monoclinic Rb2Cu2GeCl6 (C2/m) / r²SCAN+rVV10 / volume of the unit cell (Z = 2): 578.8 Å³ / volume per atom: 26.31 Å³
rhombohedral Li3Ni2Mn3O8 (R-3m) / r²SCAN+rVV10 / volume of the unit cell (hexagonal axes, Z = 3): 428.6 Å³
tetragonal AgInSe2 (AISe) (P42/m) / r2SCAN / volume of the unit cell (8 atoms): 268.8 Å³
hexagonal MgPo (magnesium polonide) (P63/mmc) / r²SCAN+rVV10 / volume of the unit cell: 227.5 Å³ / number of formula units Z: 4
monoclinic RbIBrCl (P21/m) / r²SCAN+rVV10 / volume of the unit cell (8 atoms): 291.1 Å³ / volume per atom: 36.39 Å³
BiIn2TeO8 (Cmmm) / r2SCAN / volume of the unit cell (Z = 2): 314.4 Å³
monoclinic Al3GaPAs3 (Pm) / GFN1-xTB (tight binding) / volume of the unit cell: 352.0 Å³ / number of formula units Z: 2
HfO2 (P42/nmc) / LDA / volume of the unit cell (Z = 2): 62.34 Å³
orthorhombic Ta3TiCo2 (Fmm2) / PBEsol / volume of the unit cell (Z = 4): 355.7 Å³
trigonal V9TlSn2 (P-3c1) / r2SCAN / volume of the unit cell (Z = 2): 385.0 Å³
orthorhombic Hf13Mo3N16 (Cmmm) / r2SCAN / volume of the unit cell: 1628 Å³ / number of atoms in the cell: 128
InAl2GaAsSb3 (Pm) / r2SCAN / volume of the unit cell: 231.4 Å³ / number of formula units Z: 1
orthorhombic Nd(OH)3·H2O (Pnma) / r²SCAN+rVV10 / volume of the unit cell (80 atoms): 720.0 Å³
tetragonal Zr6Sn2O (P4/mnc) / PBEsol / volume of the unit cell: 350.3 Å³ / number of atoms in the cell: 18
monoclinic Ba4SbBr5 (C2/m) / r2SCAN / volume of the unit cell: 815.7 Å³ / number of formula units Z: 2 / volume per atom: 40.78 Å³
MoSi2-type Ti2Zn / r2SCAN / volume of the unit cell: 96.54 Å³ / number of atoms in the cell: 6